Calculated properties

According to r²SCAN, rhombohedral EuHf(SO₄)₃ (R3c, No. 161) has an electrons per atom (filled shells, S 3p) of 1.0, a band centre from the valence band top (filled shells, S 3p) of -10.79 eV, an electrons per atom (filled shells, O 2p) of 4.5 and a band centre from the valence band top (filled shells, O 2p) of -7.45 eV.
According to r²SCAN, cubic sodium nickel hydride Na₂NiH₆ (Fm3̄m, No. 225) has an electrons per atom (filled shells, Ni 3d) of 8.7, a band centre from the valence band top (filled shells, Ni 3d) of -0.87 eV, an electrons per atom (filled shells, H 1s) of 1.3 and a band centre from the valence band top (filled shells, H 1s) of -1.47 eV.
At the r²SCAN level, monoclinic potassium mercury cadmium fluoride K₂HgCdF₆ (P2₁/c, No. 14) shows an electrons per atom (filled shells, K 3p) of 6.0, a band centre from the valence band top (filled shells, K 3p) of -10.76 eV, an electrons per atom (filled shells, Hg 5d) of 9.9, a band centre from the valence band top (filled shells, Hg 5d) of -3.94 eV, an electrons per atom (filled shells, Cd 4d) of 9.9 and a band centre from the valence band top (filled shells, Cd 4d) of -5.53 eV.
At the r²SCAN level, monoclinic Y₂Zr₃Sn₄ intermetallic (P2₁/c, No. 14) shows an electrons per atom (filled shells, Sn 5p) of 3.0 and a band centre from the Fermi level (filled shells, Sn 5p) of -2.45 eV.
According to r²SCAN+rVV10, monoclinic C₆H₂₂B₁₀Ge₂ (P2/c, No. 13) has an electrons per atom (filled shells, Ge 4s) of 1.1, a band centre from the valence band top (filled shells, Ge 4s) of -7.60 eV, an electrons per atom (filled shells, Ge 4p) of 2.1, a band centre from the valence band top (filled shells, Ge 4p) of -2.61 eV, an electrons per atom (filled shells, B 2p) of 2.3 and a band centre from the valence band top (filled shells, B 2p) of -3.72 eV.
At the r²SCAN level, hexagonal Zr₂GeN (P6₃/mmc, No. 194) shows an electrons per atom (filled shells, N 2p) of 4.0 and a band centre from the Fermi level (filled shells, N 2p) of -5.50 eV.
According to r²SCAN+rVV10, C14H14N8NiO2 (P21/c) has an electrons per atom (filled shells, Ni 3d) of 8.3, a band centre from the valence band top (filled shells, Ni 3d) of -1.80 eV, an electrons per atom (filled shells, C 2p) of 2.6, a band centre from the valence band top (filled shells, C 2p) of -5.50 eV, an electrons per atom (filled shells, O 2p) of 4.5 and a band centre from the valence band top (filled shells, O 2p) of -4.07 eV.
At the r²SCAN level, CoRhGa2 (P4/mmm) shows an electrons per atom (filled shells, Co 3d) of 8.0, a band centre from the Fermi level (filled shells, Co 3d) of -2.05 eV, an electrons per atom (filled shells, Rh 4d) of 8.4, a band centre from the Fermi level (filled shells, Rh 4d) of -3.03 eV, an electrons per atom (filled shells, Ga 4s) of 1.0 and a band centre from the Fermi level (filled shells, Ga 4s) of -8.03 eV.
At the r²SCAN+U level, MnInTeO6 (Pc) shows an electrons per atom (filled shells, Mn 3d) of 4.9, a band centre from the valence band top (filled shells, Mn 3d) of -3.83 eV, an electrons per atom (filled shells, In 5s) of 0.5, a band centre from the valence band top (filled shells, In 5s) of -6.18 eV, an electrons per atom (filled shells, In 5p) of 0.7 and a band centre from the valence band top (filled shells, In 5p) of -4.58 eV.
At the r²SCAN level, AuGe (P63/mmc) shows an electrons per atom (filled shells, Au 5d) of 9.5, a band centre from the Fermi level (filled shells, Au 5d) of -5.31 eV, an electrons per atom (filled shells, Ge 4s) of 1.8, a band centre from the Fermi level (filled shells, Ge 4s) of -8.30 eV, an electrons per atom (filled shells, Ge 4p) of 2.7 and a band centre from the Fermi level (filled shells, Ge 4p) of -3.73 eV.
At the r²SCAN+U level, monoclinic MgTiV(PO₄)₃ (Cc, No. 9) shows an electrons per atom (filled shells, Ti 3d) of 1.9, a band centre from the valence band top (filled shells, Ti 3d) of -5.88 eV, an electrons per atom (filled shells, V 3d) of 3.1, a band centre from the valence band top (filled shells, V 3d) of -2.52 eV, an electrons per atom (filled shells, P 3p) of 1.0 and a band centre from the valence band top (filled shells, P 3p) of -7.15 eV.
According to r²SCAN, orthorhombic Ta₃RuPt₂ intermetallic (Pmma, No. 51) has an electrons per atom (filled shells, Ta 5d) of 4.0, a band centre from the Fermi level (filled shells, Ta 5d) of -2.68 eV, an electrons per atom (filled shells, Ru 4d) of 7.3, a band centre from the Fermi level (filled shells, Ru 4d) of -2.57 eV, an electrons per atom (filled shells, Pt 5d) of 8.8 and a band centre from the Fermi level (filled shells, Pt 5d) of -4.41 eV.
At the r²SCAN+U level, double perovskite Ba₂CoWO₆ shows an electrons per atom (filled shells, O 2p) of 5.1 and a band centre from the valence band top (filled shells, O 2p) of -2.52 eV.
According to r²SCAN, monoclinic Sr₃CaAg₄ intermetallic (Pm, No. 6) has an electrons per atom (filled shells, Ag 4d) of 9.9 and a band centre from the Fermi level (filled shells, Ag 4d) of -5.03 eV.
At the r²SCAN level, orthorhombic thallium cadmium zirconium fluoride TlCdZrF₇ (Cmcm, No. 63) shows an electrons per atom (filled shells, Tl 6s) of 1.9, a band centre from the valence band top (filled shells, Tl 6s) of -1.21 eV, an electrons per atom (filled shells, Tl 6p) of 0.3, a band centre from the valence band top (filled shells, Tl 6p) of -2.52 eV, an electrons per atom (filled shells, Cd 4d) of 9.9 and a band centre from the valence band top (filled shells, Cd 4d) of -4.96 eV.
According to r²SCAN, orthorhombic BaCo₂Sn₈ intermetallic (Cccm, No. 66) has an electrons per atom (filled shells, Sn 5p) of 2.6 and a band centre from the Fermi level (filled shells, Sn 5p) of -3.15 eV.
At the r²SCAN+rVV10 level, tetragonal GaBi intermetallic (P4/nmm, No. 129) shows an electrons per atom (filled shells, Ga 4s) of 1.3, a band centre from the Fermi level (filled shells, Ga 4s) of -5.80 eV, an electrons per atom (filled shells, Ga 4p) of 1.8, an electrons per atom (filled shells, Bi 6s) of 1.8, a band centre from the Fermi level (filled shells, Bi 6s) of -10.53 eV and an electrons per atom (filled shells, Bi 6p) of 3.1.
At the r²SCAN level, Rh2Sb (Pnma) shows an electrons per atom (filled shells, Rh 4d) of 8.5, a band centre from the Fermi level (filled shells, Rh 4d) of -2.51 eV, an electrons per atom (filled shells, Sb 5s) of 1.5, a band centre from the Fermi level (filled shells, Sb 5s) of -10.83 eV, an electrons per atom (filled shells, Sb 5p) of 3.1 and a band centre from the Fermi level (filled shells, Sb 5p) of -4.90 eV.
According to r²SCAN, orthorhombic scandium cobalt boride ScCo₂B₆ (Immm, No. 71) has an electrons per atom (filled shells, Sc 3d) of 1.8, a band centre from the Fermi level (filled shells, Sc 3d) of -3.70 eV, an electrons per atom (filled shells, Co 3d) of 7.8, a band centre from the Fermi level (filled shells, Co 3d) of -2.86 eV, an electrons per atom (filled shells, B 2p) of 2.6 and a band centre from the Fermi level (filled shells, B 2p) of -5.70 eV.
At the r²SCAN+rVV10 level, monoclinic barium bismuth sulfide Ba₄Bi₂S (C2/m, No. 12) shows an electrons per atom (filled shells, S 3p) of 5.5 and a band centre from the valence band top (filled shells, S 3p) of -3.09 eV.
At the r²SCAN level, orthorhombic barium tungsten nitride Ba₃WN₄ (Pmn2₁, No. 31) shows an electrons per atom (filled shells, Ba 5p) of 5.9, a band centre from the valence band top (filled shells, Ba 5p) of -12.32 eV, an electrons per atom (filled shells, W 5d) of 3.8, a band centre from the valence band top (filled shells, W 5d) of -3.24 eV, an electrons per atom (filled shells, N 2p) of 4.4 and a band centre from the valence band top (filled shells, N 2p) of -1.93 eV.
At the r²SCAN level, Ba6PtAgAu (P-31c) shows an electrons per atom (filled shells, Ba 5p) of 6.0, a band centre from the Fermi level (filled shells, Ba 5p) of -14.53 eV, an electrons per atom (filled shells, Pt 5d) of 9.5, a band centre from the Fermi level (filled shells, Pt 5d) of -3.12 eV, an electrons per atom (filled shells, Ag 4d) of 9.9 and a band centre from the Fermi level (filled shells, Ag 4d) of -5.01 eV.
According to r²SCAN, KCrUO6(NO3) (P21/c) has an electrons per atom (filled shells, K 3p) of 6.0, a band centre from the valence band top (filled shells, K 3p) of -10.70 eV, an electrons per atom (filled shells, Cr 3d) of 3.9, a band centre from the valence band top (filled shells, Cr 3d) of -3.73 eV, an electrons per atom (filled shells, U 6d) of 1.6 and a band centre from the valence band top (filled shells, U 6d) of -3.07 eV.
According to r²SCAN, monoclinic Cu₅Au₆Zn intermetallic (P2/m, No. 10) has an electrons per atom (filled shells, Cu 3d) of 9.8, a band centre from the Fermi level (filled shells, Cu 3d) of -2.56 eV, an electrons per atom (filled shells, Au 5d) of 9.8, a band centre from the Fermi level (filled shells, Au 5d) of -4.93 eV, an electrons per atom (filled shells, Zn 3d) of 10 and a band centre from the Fermi level (filled shells, Zn 3d) of -7.84 eV.